First-principles data

[PET-OMat-S (machine-learned potential)] Co₇Rh (Fmmm): cell volume V = 364.3 Å³, number of atoms in the cell = 32